First-principles data

Sr2Ge3O8 in C2/m, conduction-band electrons by r2SCAN + spin-orbit coupling → Seebeck coefficient S at T = 300 K and doping concentration 1e+18 cm⁻³ -370 uV/K, Seebeck coefficient S at T = 300 K and doping concentration 1e+19 cm⁻³ -183 uV/K, Seebeck coefficient S at T = 300 K and doping concentration 1e+20 cm⁻³ -54 uV/K
scheelite-type ZrGeO4, conduction-band electrons by HSE06 + spin-orbit coupling → Seebeck coefficient S at T = 300 K and doping concentration 1e+18 cm⁻³ -651 uV/K, Seebeck coefficient S at T = 300 K and doping concentration 1e+19 cm⁻³ -453 uV/K, Seebeck coefficient S at T = 300 K and doping concentration 1e+20 cm⁻³ -259 uV/K, Seebeck coefficient S at T = 300 K and doping concentration 1e+21 cm⁻³ -94 uV/K
AgAlP2S6 in C2, holes by r2SCAN + spin-orbit coupling → Seebeck coefficient S at T = 300 K and doping concentration 1e+18 cm⁻³ 528 uV/K, Seebeck coefficient S at T = 300 K and doping concentration 1e+19 cm⁻³ 334 uV/K, Seebeck coefficient S at T = 300 K and doping concentration 1e+20 cm⁻³ 176 uV/K, Seebeck coefficient S at T = 300 K and doping concentration 1e+21 cm⁻³ 89 uV/K
2H-MoSe2 in P63/mmc, electrons by HSE06 + spin-orbit coupling → Seebeck coefficient S at T = 300 K and doping concentration 1e+18 cm⁻³ -628 uV/K, Seebeck coefficient S at T = 300 K and doping concentration 1e+19 cm⁻³ -430 uV/K, Seebeck coefficient S at T = 300 K and doping concentration 1e+20 cm⁻³ -242 uV/K, Seebeck coefficient S at T = 300 K and doping concentration 1e+21 cm⁻³ -90 uV/K
MgTe in F-43m, holes by r2SCAN + spin-orbit coupling → Seebeck coefficient S at T = 300 K and doping concentration 1e+18 cm⁻³ 553 uV/K, Seebeck coefficient S at T = 300 K and doping concentration 1e+19 cm⁻³ 356 uV/K, Seebeck coefficient S at T = 300 K and doping concentration 1e+20 cm⁻³ 172 uV/K, Seebeck coefficient S at T = 300 K and doping concentration 1e+21 cm⁻³ 55 uV/K
Cs2N3Br in P4/mbm, holes by r2SCAN + spin-orbit coupling → Seebeck coefficient S at T = 300 K and doping concentration 1e+18 cm⁻³ 668 uV/K, Seebeck coefficient S at T = 300 K and doping concentration 1e+19 cm⁻³ 469 uV/K, Seebeck coefficient S at T = 300 K and doping concentration 1e+20 cm⁻³ 271 uV/K, Seebeck coefficient S at T = 300 K and doping concentration 1e+21 cm⁻³ 85 uV/K
ZnCa2P2 in Cmc21, holes by HSE06 + spin-orbit coupling → Seebeck coefficient S at T = 300 K and doping concentration 1e+18 cm⁻³ 468 uV/K, Seebeck coefficient S at T = 300 K and doping concentration 1e+19 cm⁻³ 278 uV/K, Seebeck coefficient S at T = 300 K and doping concentration 1e+20 cm⁻³ 128 uV/K, Seebeck coefficient S at T = 300 K and doping concentration 1e+21 cm⁻³ 45 uV/K
BaCaGa4O8 in Imm2, holes by HSE06 + spin-orbit coupling → Seebeck coefficient S at T = 300 K and doping concentration 1e+18 cm⁻³ 664 uV/K, Seebeck coefficient S at T = 300 K and doping concentration 1e+19 cm⁻³ 466 uV/K, Seebeck coefficient S at T = 300 K and doping concentration 1e+20 cm⁻³ 272 uV/K, Seebeck coefficient S at T = 300 K and doping concentration 1e+21 cm⁻³ 111 uV/K
Rb2Si4O9 in P63/m, conduction-band electrons by r2SCAN + spin-orbit coupling → Seebeck coefficient S at T = 300 K and doping concentration 1e+18 cm⁻³ -388 uV/K, Seebeck coefficient S at T = 300 K and doping concentration 1e+19 cm⁻³ -198 uV/K, Seebeck coefficient S at T = 300 K and doping concentration 1e+20 cm⁻³ -60 uV/K
Ir4Si5 in P21/m, holes by HSE06 + spin-orbit coupling → Seebeck coefficient S at T = 300 K and doping concentration 1e+18 cm⁻³ -2 uV/K, Seebeck coefficient S at T = 300 K and doping concentration 1e+19 cm⁻³ -2 uV/K, Seebeck coefficient S at T = 300 K and doping concentration 1e+20 cm⁻³ -1 uV/K, Seebeck coefficient S at T = 300 K and doping concentration 1e+21 cm⁻³ -2 uV/K
In2BaSe2S2 in Cccm, conduction-band electrons by HSE06 + spin-orbit coupling → Seebeck coefficient S at T = 300 K and doping concentration 1e+18 cm⁻³ -338 uV/K, Seebeck coefficient S at T = 300 K and doping concentration 1e+19 cm⁻³ -158 uV/K, Seebeck coefficient S at T = 300 K and doping concentration 1e+20 cm⁻³ -91 uV/K
In3AlO6 in R-3, electrons by HSE06 + spin-orbit coupling → Seebeck coefficient S at T = 300 K and doping concentration 1e+18 cm⁻³ -321 uV/K, Seebeck coefficient S at T = 300 K and doping concentration 1e+19 cm⁻³ -141 uV/K, Seebeck coefficient S at T = 300 K and doping concentration 1e+20 cm⁻³ -37 uV/K
LiClO4 in Pnma, holes by HSE06 + spin-orbit coupling → Seebeck coefficient S at T = 300 K and doping concentration 1e+18 cm⁻³ 714 uV/K, Seebeck coefficient S at T = 300 K and doping concentration 1e+19 cm⁻³ 516 uV/K, Seebeck coefficient S at T = 300 K and doping concentration 1e+20 cm⁻³ 320 uV/K, Seebeck coefficient S at T = 300 K and doping concentration 1e+21 cm⁻³ 137 uV/K
Sn2Rb2O3 in R-3m, holes by r2SCAN + spin-orbit coupling → Seebeck coefficient S at T = 300 K and doping concentration 1e+18 cm⁻³ 321 uV/K, Seebeck coefficient S at T = 300 K and doping concentration 1e+19 cm⁻³ 143 uV/K, Seebeck coefficient S at T = 300 K and doping concentration 1e+20 cm⁻³ 42 uV/K
Cu2BaGeS4 in P3121, holes by r2SCAN + spin-orbit coupling → Seebeck coefficient S at T = 300 K and doping concentration 1e+18 cm⁻³ 521 uV/K, Seebeck coefficient S at T = 300 K and doping concentration 1e+19 cm⁻³ 327 uV/K, Seebeck coefficient S at T = 300 K and doping concentration 1e+20 cm⁻³ 152 uV/K, Seebeck coefficient S at T = 300 K and doping concentration 1e+21 cm⁻³ 55 uV/K
Al2SeS2 in I41md, holes by HSE06 + spin-orbit coupling → Seebeck coefficient S at T = 300 K and doping concentration 1e+18 cm⁻³ 695 uV/K, Seebeck coefficient S at T = 300 K and doping concentration 1e+19 cm⁻³ 497 uV/K, Seebeck coefficient S at T = 300 K and doping concentration 1e+20 cm⁻³ 301 uV/K, Seebeck coefficient S at T = 300 K and doping concentration 1e+21 cm⁻³ 118 uV/K
Bi2MgSrBa in Cmc21, holes by HSE06 + spin-orbit coupling → Seebeck coefficient S at T = 300 K and doping concentration 1e+18 cm⁻³ 307 uV/K, Seebeck coefficient S at T = 300 K and doping concentration 1e+19 cm⁻³ 142 uV/K, Seebeck coefficient S at T = 300 K and doping concentration 1e+20 cm⁻³ 62 uV/K
C2H3KS3 in P21/c, conduction-band electrons by HSE06 + spin-orbit coupling → Seebeck coefficient S at T = 300 K and doping concentration 1e+18 cm⁻³ -701 uV/K, Seebeck coefficient S at T = 300 K and doping concentration 1e+19 cm⁻³ -503 uV/K, Seebeck coefficient S at T = 300 K and doping concentration 1e+20 cm⁻³ -305 uV/K, Seebeck coefficient S at T = 300 K and doping concentration 1e+21 cm⁻³ -109 uV/K
CuY3O6 in P-1, conduction-band electrons by HSE06 + spin-orbit coupling → Seebeck coefficient S at T = 300 K and doping concentration 1e+18 cm⁻³ -632 uV/K, Seebeck coefficient S at T = 300 K and doping concentration 1e+19 cm⁻³ -435 uV/K, Seebeck coefficient S at T = 300 K and doping concentration 1e+20 cm⁻³ -242 uV/K, Seebeck coefficient S at T = 300 K and doping concentration 1e+21 cm⁻³ -76 uV/K
Pt3Cs2Se4 in Fmmm, conduction-band electrons by HSE06 + spin-orbit coupling → Seebeck coefficient S at T = 300 K and doping concentration 1e+18 cm⁻³ -615 uV/K, Seebeck coefficient S at T = 300 K and doping concentration 1e+19 cm⁻³ -418 uV/K, Seebeck coefficient S at T = 300 K and doping concentration 1e+20 cm⁻³ -235 uV/K, Seebeck coefficient S at T = 300 K and doping concentration 1e+21 cm⁻³ -83 uV/K
BeCdSe2 in I-42d, holes by r2SCAN + spin-orbit coupling → Seebeck coefficient S at T = 300 K and doping concentration 1e+18 cm⁻³ 481 uV/K, Seebeck coefficient S at T = 300 K and doping concentration 1e+19 cm⁻³ 293 uV/K, Seebeck coefficient S at T = 300 K and doping concentration 1e+20 cm⁻³ 143 uV/K, Seebeck coefficient S at T = 300 K and doping concentration 1e+21 cm⁻³ 51 uV/K
ZrCa2Si4O12 in P21/m, holes by HSE06 + spin-orbit coupling → Seebeck coefficient S at T = 300 K and doping concentration 1e+18 cm⁻³ 692 uV/K, Seebeck coefficient S at T = 300 K and doping concentration 1e+19 cm⁻³ 494 uV/K, Seebeck coefficient S at T = 300 K and doping concentration 1e+20 cm⁻³ 297 uV/K, Seebeck coefficient S at T = 300 K and doping concentration 1e+21 cm⁻³ 111 uV/K
Ag2Te2O7 in Imma, holes by r2SCAN + spin-orbit coupling (remark: The undoped crystal's own electrons and holes change the coefficient by 10 μV/K or more up to 10²¹ per cm³ at 300 K, up to 10²¹ at 600 K and up to 10²¹ at 900 K, and the second set's often at heavier doping and lower temperature too. Those values, of which some even have their sign reversed, hang on the overlap, and on giving electrons and holes the same relaxation time. r2SCAN can close a real gap. HSE06 gives these bands a gap of 0.65 eV; The holes are so heavy that they may hop rather than move in bands, which the calculation assumes) → Seebeck coefficient S at T = 300 K and doping concentration 1e+18 cm⁻³ -67 uV/K, Seebeck coefficient S at T = 300 K and doping concentration 1e+19 cm⁻³ -66 uV/K, Seebeck coefficient S at T = 300 K and doping concentration 1e+20 cm⁻³ -51 uV/K, Seebeck coefficient S at T = 300 K and doping concentration 1e+21 cm⁻³ 70 uV/K
marcasite-type OsTe2, conduction-band electrons by HSE06 + spin-orbit coupling → Seebeck coefficient S at T = 300 K and doping concentration 1e+18 cm⁻³ -440 uV/K, Seebeck coefficient S at T = 300 K and doping concentration 1e+19 cm⁻³ -248 uV/K, Seebeck coefficient S at T = 300 K and doping concentration 1e+20 cm⁻³ -93 uV/K, Seebeck coefficient S at T = 300 K and doping concentration 1e+21 cm⁻³ -38 uV/K
low-temperature GeS2 in Fdd2, conduction-band electrons by HSE06 + spin-orbit coupling → Seebeck coefficient S at T = 300 K and doping concentration 1e+18 cm⁻³ -621 uV/K, Seebeck coefficient S at T = 300 K and doping concentration 1e+19 cm⁻³ -423 uV/K, Seebeck coefficient S at T = 300 K and doping concentration 1e+20 cm⁻³ -229 uV/K, Seebeck coefficient S at T = 300 K and doping concentration 1e+21 cm⁻³ -66 uV/K
PbP7 in P21/c, electrons by HSE06 + spin-orbit coupling → Seebeck coefficient S at T = 300 K and doping concentration 1e+18 cm⁻³ -551 uV/K, Seebeck coefficient S at T = 300 K and doping concentration 1e+19 cm⁻³ -355 uV/K, Seebeck coefficient S at T = 300 K and doping concentration 1e+20 cm⁻³ -176 uV/K, Seebeck coefficient S at T = 300 K and doping concentration 1e+21 cm⁻³ -42 uV/K
Sn3O4 in Pbam, holes by HSE06 + spin-orbit coupling → Seebeck coefficient S at T = 300 K and doping concentration 1e+18 cm⁻³ 534 uV/K, Seebeck coefficient S at T = 300 K and doping concentration 1e+19 cm⁻³ 338 uV/K, Seebeck coefficient S at T = 300 K and doping concentration 1e+20 cm⁻³ 157 uV/K, Seebeck coefficient S at T = 300 K and doping concentration 1e+21 cm⁻³ 44 uV/K
Sr2Zn2As3 in C2/m, holes by HSE06 + spin-orbit coupling → Seebeck coefficient S at T = 300 K and doping concentration 1e+18 cm⁻³ 488 uV/K, Seebeck coefficient S at T = 300 K and doping concentration 1e+19 cm⁻³ 291 uV/K, Seebeck coefficient S at T = 300 K and doping concentration 1e+20 cm⁻³ 102 uV/K, Seebeck coefficient S at T = 300 K and doping concentration 1e+21 cm⁻³ 3 uV/K
Mg5SrSb4 in P-3m1, holes by HSE06 + spin-orbit coupling → Seebeck coefficient S at T = 300 K and doping concentration 1e+18 cm⁻³ 360 uV/K, Seebeck coefficient S at T = 300 K and doping concentration 1e+19 cm⁻³ 179 uV/K, Seebeck coefficient S at T = 300 K and doping concentration 1e+20 cm⁻³ 71 uV/K, Seebeck coefficient S at T = 300 K and doping concentration 1e+21 cm⁻³ 18 uV/K
ZrF4 in P21/c, holes by HSE06 + spin-orbit coupling (remark: The holes are so heavy that they may hop rather than move in bands, which the calculation assumes) → Seebeck coefficient S at T = 300 K and doping concentration 1e+18 cm⁻³ 837 uV/K, Seebeck coefficient S at T = 300 K and doping concentration 1e+19 cm⁻³ 638 uV/K, Seebeck coefficient S at T = 300 K and doping concentration 1e+20 cm⁻³ 440 uV/K, Seebeck coefficient S at T = 300 K and doping concentration 1e+21 cm⁻³ 241 uV/K
half-Heusler BiIrHf, conduction-band electrons by HSE06 + spin-orbit coupling → Seebeck coefficient S at T = 300 K and doping concentration 1e+18 cm⁻³ -73 uV/K, Seebeck coefficient S at T = 300 K and doping concentration 1e+19 cm⁻³ -58 uV/K
simmonsite AlLiNa2F6, holes by r2SCAN + spin-orbit coupling (remark: The holes are so heavy that they may hop rather than move in bands, which the calculation assumes) → Seebeck coefficient S at T = 300 K and doping concentration 1e+18 cm⁻³ 863 uV/K, Seebeck coefficient S at T = 300 K and doping concentration 1e+19 cm⁻³ 665 uV/K, Seebeck coefficient S at T = 300 K and doping concentration 1e+20 cm⁻³ 466 uV/K, Seebeck coefficient S at T = 300 K and doping concentration 1e+21 cm⁻³ 268 uV/K